{"compound": "Ca5Ga2Bi", "space_group": "I4/mcm, No. 140", "method": "DFT (r2SCAN)", "ΔHf [eV per atom]": -0.6}
{"compound": "Sr7AuGa16Te16Se16", "space_group": "P2, No. 3", "method": "DFT (r2SCAN)", "ΔHf [eV per atom]": -0.9}
{"compound": "In3Al3AsN4Sb", "space_group": "Cm, No. 8", "method": "hybrid DFT (HSE06)", "remark": "doubtful: it includes the strain energy of another functional's geometry", "ΔHf [eV per atom]": -0.3}
{"compound": "Mn2Al13", "space_group": "P-1, No. 2", "method": "DFT (r2SCAN)", "ΔHf [eV per atom]": -0.1}
{"compound": "BeSeO4 (beryllium selenate)", "space_group": "I-4, No. 82", "observed": "BeSeO4 (phase not stated): formation enthalpy = -890.36 kJ/mol (298.15 K)", "method": "hybrid DFT (HSE06)", "ΔHf [eV per atom]": -1.4}
{"compound": "Zn4SbP3I4", "space_group": "Cm, No. 8", "method": "GAM", "remark": "doubtful: it includes the strain energy of another functional's geometry", "ΔHf [eV per atom]": -0.3}
{"compound": "Ta3Au", "space_group": "P4/mmm, No. 123", "method": "DFT (LDA)", "ΔHf [eV per atom]": -0.1}
{"compound": "Ba2FeO4", "space_group": "P21/c", "method": "DFT (r2SCAN)", "ΔHf [eV per atom]": -2.4}
{"compound": "YZn3Ru2", "space_group": "Cmmm, No. 65", "method": "r²SCAN+rVV10", "ΔHf [eV per atom]": -0.2}
{"compound": "Rh3Si", "space_group": "I4/mcm, No. 140", "method": "PET-OMAD-S (machine-learned potential)", "ΔHf [eV per atom]": -0.6}
{"compound": "La2Pd6In", "space_group": "P-3m1, No. 164", "method": "SOGGA", "ΔHf [eV per atom]": -0.7}
{"compound": "Ba2PdGa10", "space_group": "I4/mmm", "method": "DFT (r2SCAN)", "ΔHf [eV per atom]": -0.5}
{"compound": "LaTh3N4", "space_group": "Cmmm, No. 65", "method": "DFT (r2SCAN)", "ΔHf [eV per atom]": -1.7}
{"compound": "Rh2UO6", "space_group": "P42/mnm", "method": "DFT (r2SCAN)", "ΔHf [eV per atom]": -2.0}
{"compound": "V5Ir4Pt", "space_group": "P4/mmm, No. 123", "method": "DFT (r2SCAN)", "ΔHf [eV per atom]": -0.6}
{"compound": "Ge2SeO3", "space_group": "P21, No. 4", "method": "hybrid DFT (HSE06)", "ΔHf [eV per atom]": -1.3}
{"compound": "VPt4SSe9", "space_group": "P3m1, No. 156", "method": "PET-OMat-S (machine-learned potential)", "remark": "doubtful: it includes the strain energy of another functional's geometry", "ΔHf [eV per atom]": -0.4}
{"compound": "CaIn5Al", "space_group": "P4/mmm, No. 123", "method": "DFT (r2SCAN)", "ΔHf [eV per atom]": -0.2}
{"compound": "La3Cu2B2N3", "space_group": "I4/mmm", "method": "DFT (r2SCAN)", "ΔHf [eV per atom]": -1.0}
{"compound": "Ga2In4AsSb5", "space_group": "Pmm2, No. 25", "method": "DFT (r2SCAN)", "ΔHf [eV per atom]": -0.2}
{"compound": "ZnS2O6·6H2O", "space_group": "P-1", "observed": "ZnS2O6(H2O)6 (phase not stated): formation enthalpy = -735.2 kcal/mol (298 K)", "method": "r²SCAN+rVV10", "ΔHf [eV per atom]": -1.2}
{"compound": "Ni2Cu", "space_group": "Immm, No. 71", "method": "MACE-MPA-0 (machine-learned potential)", "ΔHf [eV per atom]": 0.0}
{"compound": "ZnSiO2", "space_group": "P-6m2", "method": "DFT (r2SCAN)", "ΔHf [eV per atom]": -2.1}
{"compound": "Ag2BeGeTe4", "space_group": "I-4", "method": "HSE06+D3", "ΔHf [eV per atom]": -0.2}
{"compound": "La6CoRh", "space_group": "R-3, No. 148", "method": "DFT (r2SCAN)", "ΔHf [eV per atom]": -0.2}
{"compound": "Hg4S3Se", "space_group": "Pmm2, No. 25", "method": "DFT-PBEsol", "ΔHf [eV per atom]": -0.2}
{"compound": "Na2ZnPbSeS3", "space_group": "Cm, No. 8", "method": "DFT-PBEsol", "ΔHf [eV per atom]": -0.6}
{"compound": "WIrGe", "space_group": "F-43m, No. 216", "method": "PBEsol+SOC", "ΔHf [eV per atom]": 0.0}
{"compound": "SrIr2Ga2", "space_group": "P4/nmm, No. 129", "method": "DFT (r2SCAN)", "ΔHf [eV per atom]": -0.6}
{"compound": "RhPt2Ga2", "space_group": "P-3m1, No. 164", "method": "DFT (LDA)", "ΔHf [eV per atom]": -0.5}
{"compound": "YThAl6", "space_group": "P-6m2, No. 187", "method": "DFT (r2SCAN)", "ΔHf [eV per atom]": -0.5}
{"compound": "Mg2TiGeO6", "space_group": "R3, No. 146", "method": "DFT-PBEsol", "ΔHf [eV per atom]": -2.6}